First-principles data

Pb5S2Br6 (C2/m) by DFT-HSE06 => computed Eg^dir 2.56 eV, computed band gap including spin-orbit coupling 2.11 eV, computed smallest direct gap including spin–orbit coupling (SOC) 2.22 eV
γ′-NNi4, -2.4% (001) biaxial strain, out-of-plane dimension fixed by PET-OMat-S (machine-learned potential) (remark: without LO-TO splitting) => highest-frequency Γ mode without LO–TO splitting 657 cm-1
Pnnm FeSe2(101) on C2/m BiS2(10-1) by r2SCAN+rVV10 => interface separation energy 0.799 J/m^2, d_min (film–substrate) 2.29 angstrom, interfacial dipole energy -0.468 eV
rhombohedral GePd3Sc4 (R-3m, No. 166) by DFT-r2SCAN => reflectivity at 450 nm 33 %, reflectivity at 550 nm 36 %, reflectivity at 633 nm 46 %, reflectivity at 650 nm 48 %
monoclinic ordered Sr0.5Ca0.5Se2 (C2, No. 5) by AM05 => computed electronic band gap 0.30 eV
tetragonal ordered InP0.4Sb0.6 (I-4m2, No. 119) by DFT-PBEsol => lowest optical phonon frequency at Γ (imaginary shown as negative) 32.39 cm-1
triclinic Ca4O19P6 (P-1, No. 2), O monovacancy, site multiplicity 2, Wyckoff letter i, coordinates 0.18, 0.97, 0.44 by r2SCAN with HSE06 band edges (remark: further charges may be stable) => zero-phonon line for electron capture in charge state +1 4.77 eV, relaxation energy for electron capture in charge state +1 1.94 eV, average phonon energy ⟨ħω⟩ for electron trapping at a defect of charge +1 78 meV, lower bound on the Huang–Rhys factor S for electron capture in charge state +1 24.9, classical energy barrier to non-radiative electron capture by the defect in charge state +1 1.03 eV, Eem (radiative e⁻ capture, initial charge +1) 2.83 eV
monoclinic O6P2Sr (C2/c, No. 15) by DFT-r2SCAN => ⟨V_Bader⟩(Sr) 17.5 Å^3, ⟨V_Bader⟩(P) 2.9 Å^3, ⟨V_Bader⟩(O) 16.7 Å^3
monoclinic CoMgO2 (P21/m, No. 11), T = 300 K by r2SCAN+U => phonon frequency below which 50% of the heat is carried for a grain size of 100 nm 130 cm-1, phonon frequency below which 90% of the heat is carried for a grain size of 100 nm 363 cm-1
rhombohedral Ga3Ge3HNa4O13 (R3c, No. 161) by DFT-r2SCAN => crystallographic density Dx 3.36 g/cm3, signed distance to the hull of all other phases (positive above) 12 meV atom⁻¹, E_coh 4.58 eV per atom
triclinic C13H16AgClN2 (P-1, No. 2) by r2SCAN+rVV10 => 4d orbital population per Ag atom (occupied states) 9.8, barycentre of the filled part of the Ag 4d band referenced to the valence band edge Ev -2.37 eV, 2p orbital population per C atom (occupied states) 2.9, barycentre of the filled part of the C 2p band referenced to the valence band edge Ev -5.03 eV, 2p orbital population per N atom (occupied states) 3.0, barycentre of the filled part of the N 2p band referenced to the valence band edge Ev -6.24 eV
tetragonal ordered MgSn0.5Si0.5P2 (I-4, No. 82) by DFT-r2SCAN => slope of the VB edge energy vs. temperature at T = 300 K in a fixed cell 0.23 meV/K, shift of the valence band top due to zero-point vibrations in a fixed cell 50 meV, valence band edge shift at 300 K (fixed lattice) 96 meV
sigma-Ni2O7P2 by r2SCAN+U and HSE06 => highest polar LO phonon frequency 1257 cm-1
cubic O7Ru2Y2 (Fd-3m, No. 227), biaxially strained by -2% in the (001) plane by DFT-PBEsol => magnetic moment 0.06 μ_B/atom
non-crystalline In–Ga–Zn–O (14.3 at.% In, 14.3 at.% Ga, 14.3 at.% Zn and 57.1 at.% O), Pb at the Ga position by DFT-HSE06 (remark: this method failed its lab check; a learned potential made the glass) => standard deviation of the (+1/0) trap level above EV among sites 0.25 eV, standard deviation of the (0/-1) trap level above EV among sites 0.19 eV, standard deviation of the (+1/-1) trap level above EV among sites 0.19 eV
tetragonal MgSiAs2 (110) with a monoclinic HgCdO2 (100) overlayer by r2SCAN+rVV10 with HSE06 band edges => hole barrier from HgCdO2 into MgSiAs2 -1.21 eV, electron barrier from MgSiAs2 into HgCdO2 -1.11 eV
orthorhombic I2O7Ti (Cmc21, No. 36) by r2SCAN+rVV10 => pressure coefficient of the band gap dE_g/dP -73.4 meV/GPa, computed hydrostatic deformation potential of the gap (dE_g/dlnV) 2.82 eV, computed hydrostatic deformation potential of the lowest direct gap (dE/d ln V) 1.72 eV, bulk modulus −V(∂P/∂V) 38.4 GPa
orthorhombic IMoO6Rb (Pna21, No. 33) by DFT-r2SCAN => formation energy relative to the convex hull 0.0 meV atom⁻¹, E_coh 4.24 eV per atom, crystallographic density Dx 4.55 g/cm3, formation energy per atom including spin-orbit coupling -1.489 eV per atom
LuFeSi (P4/nmm) by DFT-r2SCAN (remark: doubtful: a missing or small moment may come from starting with too little spin, or none) => E_f -0.51 eV per atom
monoclinic Ca2Na2O6Os (C2/m, No. 12) by DFT-r2SCAN => hole mass along the a-axis 3.0 m0, hole effective mass along the b axis 16 m0
hcp Co (P63/mmc, No. 194), Ga on a lattice site, substitution level 1/36 by PBEsol+DMFT => max. long-lived d moment (PM state) 0.718 μ_B, maximum instantaneous local moment of a d shell 1.607 μ_B
orthorhombic Al5Co (Pmma, No. 51) by DFT-r2SCAN => D(EF) 0.28 per eV per atom
monoclinic BCuO5Sb (C2/c, No. 15) by DFT-HSE06 => computed electronic band gap 3.61 eV
MnAu3Zn4 (C2/m) by DFT-r2SCAN => 3d orbital population per Mn atom (occupied states) 5.6, DOS-weighted average of E − EF over occupied Mn 3d states -3.41 eV, 5d orbital population per Au atom (occupied states) 9.8, DOS-weighted average of E − EF over occupied Au 5d states -5.12 eV, 3d orbital population per Zn atom (occupied states) 10, DOS-weighted average of E − EF over occupied Zn 3d states -7.75 eV
trigonal AgSSeY (P3m1, No. 156), superlattice period 1 + 1 by PET-OMAD-S (machine-learned potential) => incompressibility 62 GPa
Nb4GeC2As (P-6m2) by DFT-r2SCAN => D(EF) 0.34 per eV per atom
monoclinic O6PbSe2 (P21/c, No. 14) by DFT-r2SCAN => m*_DOS (electrons) 1.3 m0, NC (300 K) 3.6e+19 cm⁻³, energy distance from the lowest conduction band to the next 1.23 eV, valence-band hole effective mass 2.8 m0, valence band DOS mass 3.1 m0, valence band effective density of states Nv at 300 K 1.4e+20 cm⁻³
Li2HgGeTe4 (I-42m) by DFT-HSE06 => computed Eg^dir 1.25 eV
monoclinic BeHgMg2Te6Zn2 (C2, No. 5), +2.25% shear, axes [100] and [010] by DFT (LDA) => computed minimum direct energy gap 1.094 eV
orthorhombic Sn3Zr (Cmcm, No. 63) by DFT-r2SCAN => imaginary part of the interband dielectric function at 0.5 eV 103, imaginary part of the interband dielectric function at 0.75 eV 55, imaginary part of the interband dielectric function at 1 eV 43, imaginary part of the interband dielectric function at 1.25 eV 37, imaginary part of the interband dielectric function at 1.5 eV 33, imaginary part of the interband dielectric function at 2 eV 32
monoclinic Cl6CoMnNa (C2/c, No. 15) by r2SCAN+U shifted to the HSE06 gap => computed absorption threshold measured from the band-gap energy 0.06 eV, α_direct at λ = 589 nm 0.53 per μm, limiting efficiency of a 0.5-micrometre-thick solar cell based on the direct absorption spectrum 23.2 %
triclinic C12H8CuN5S2 (P-1, No. 2) by r2SCAN+rVV10 shifted to the HSE06 gap => static refractive index n(0) 1.90, ε_inf 3.60, real refractive index (589 nm) 1.96, static electronic birefringence 0.232, 589 nm birefringence 0.251, Abbe number 18